DFT results

Compound & Symmetry & Case & Functional & Remark & Result \\
\hline
Ta₂NbMo & F-43m & - & r2SCAN meta-GGA & - & bare conduction-electron plasma energy E_p 8.36 eV; lowest plasmon energy 14.33 eV; −ε_1/ε_2 at 633 nm 0.02; solar absorptance of an opaque sample 33 %; fraction of daylight transmitted by a 10-nm-thick film 21 %; average interband ε₂ between 800 and 2500 nm 16 \\
YZnPO & P4/nmm & - & r2SCAN0 & - & theoretical minimum direct energy gap 3.013 eV \\
V₂CoPt₂ & C2/m & - & r2SCAN meta-GGA & - & formation energy from the elements -0.43 eV/atom \\
Mn5PdS8 & F-43m & - & r2SCAN meta-GGA & - & largest site-resolved magnetic moment 3.96 μ_B; magnetization 0.41 T; magnitude of the spin polarization at the Fermi level 91 %; ferromagnetic stabilization energy relative to the lowest competing magnetic order -25 meV per magnetic atom \\
Li₂ZnW₂O₈ & P-1 & at T = 300 K & r2SCAN meta-GGA & - & median heat-carrier MFP 16 nm; median speed of heat-carrying phonons 2.7 km s⁻¹; τ_median of heat-conducting phonons 5.9 ps \\
C11H16Cl3N5Pd & P-1 & N vacancy, site 2i at 0.1 0.8 0.45, in equilibrium with the phases into which the crystal would decompose & r2SCAN+rVV10 with HSE06 band edges & - & formation energy E_f of the defect with charge +1 for a Fermi level at the top of the valence band 0.83 eV; formation energy E_f of the defect with charge 0 for a Fermi level at the top of the valence band 1.73 eV; formation energy E_f of the defect with charge -1 for a Fermi level at the top of the valence band 4.97 eV \\
LaAgOTe & P4/nmm & Te vacancy (VTe) & r2SCAN with HSE06 band edges & - & (+2/0) charge transition level above the VBM 0.40 eV; (+2/0) charge transition level below the CBM 1.99 eV; (0/−1) charge transition level above the VBM 1.77 eV; (0/−1) charge transition level below the CBM 0.63 eV \\
CuGaOS & P2₁/c & - & HSE06+SOC & - & conductivity-to-relaxation-time ratio (undoped, most conductive direction, 900 K) 0.0030 ×10¹⁸ per Ω m s; σ_2/τ (undoped, 900 K) 0.0028 ×10¹⁸ per Ω m s; undoped electrical conductivity over relaxation time along the third principal axis at 900 K 0.0026 ×10¹⁸ per Ω m s \\
SrCdOTe & P6₃mc & - & AM05 & doubtful & total (electronic + ionic) dielectric constant 13.0 \\
Sr₂Rh₅B₂ & R-3m & - & r2SCAN meta-GGA & - & σ_abs/V for a small spherical nanoparticle in water at λ = 400–700 nm 22 μm²/μm³; σ_abs/V for a small spherical nanoparticle in water at λ = 700–1350 nm 5.7 μm²/μm³ \\
EuZn₂Ge₂ & P4/nmm & - & r2SCAN meta-GGA & - & elastic stiffness C11 104 GPa; elastic stiffness C12 57.9 GPa; elastic stiffness C13 43.8 GPa; elastic stiffness C33 132 GPa; elastic stiffness C44 39.2 GPa; elastic stiffness C66 31.6 GPa \\
wurtzite aluminum nitride & - & C-vacancy pair (CN–VAl) & HSE06 hybrid DFT & C_N–v_Al(-4) may not be converged; C_N–v_Al can rearrange into a lower defect; shallow levels aren't counted & lowest stable charge state q_min -4 e \\
La3Ni2Rh6Pt & R-3m & - & r2SCAN meta-GGA & - & PDOS(E_F) of lanthanum 5d orbitals per eV per atom of La 0.24; PDOS(E_F) of lanthanum 4f orbitals per eV per atom of La 0.043; PDOS(E_F) of nickel 3d orbitals per eV per atom of Ni 0.73; PDOS(E_F) of rhodium 4d orbitals per eV per atom of Rh 0.66; PDOS(E_F) of platinum 5d orbitals per eV per atom of Pt 0.25 \\
Be₂CuInTe₄ & I-42m & - & DFT-LDA & - & compression modulus 60 GPa \\
Ni2As2O7 & P1 & - & r2SCAN+U & - & mean Bader atomic volume of nickel 9.4 Å^3; mean Bader atomic volume of arsenic 7.3 Å^3; mean Bader atomic volume of oxygen 13.3 Å^3 \\
CaIrPtGe₂ & I-4m2 & - & r2SCAN meta-GGA & - & bandwidth of hyperbolic dispersion 0.00 eV; average interband ε₂ between 800 and 2500 nm 27 \\
HfPN₃ & C2/c & - & r2SCAN meta-GGA & - & electron polaron coupling constant α 1.44; binding energy of the electron polaron 113 meV; polaronic electron mass 1.1 m₀; Fröhlich electron-phonon coupling parameter for holes 1.81; hole polaron stabilization energy 145 meV; hole polaron effective mass 2.0 m₀ \\
TeO₂(100) covered by rhombohedral Al₂O₃(01-12) & - & - & r2SCAN+rVV10 & - & work of separation per unit area 0.759 J m⁻²; smallest cross-interface atomic separation 1.87 angstrom; interface dipole potential 0.624 eV \\
monoclinic arsenic tritelluride & - & - & HSE06+SOC & - & Seebeck coeff. (intrinsic, 3rd most conductive direction, 600 K) -403 μV K⁻¹; Seebeck coeff. (intrinsic, 3rd most conductive direction, 900 K) -262 μV K⁻¹ \\
TiAlN₂(001) [rock salt (100)] covered by NbP(001) & - & - & r2SCAN+rVV10 & - & smallest cross-interface atomic separation 2.52 angstrom; CPD 2.73 eV \\
TaCoNiAl & F-43m & - & r2SCAN meta-GGA & - & formation energy from the elements -0.44 eV/atom \\
FeCoAl₂ & P4/mmm & - & r2SCAN meta-GGA & - & density of electronic states at ε_F 0.26 per eV per atom \\
NaLa₂USe₆ & R3 & - & r2SCAN+rVV10 & - & average Bader charge of Na 0.85 e; average Bader charge of La 1.89 e; average Bader charge of U 2.02 e; average Bader charge of Se -1.11 e \\
Rb₂KAg₃Sb₂ & R-3m & biaxially strained by +1% in the (10-10) plane & GW (G₀W₀@r2SCAN) & - & theoretical energy gap 1.96 eV \\